- Pd$_{5}$C$_{3}$Bi [C2, No. 5]: r²SCAN unit cell volume 2062 Å³, number of atoms in the cell 144, volume per atom 14.32 Å³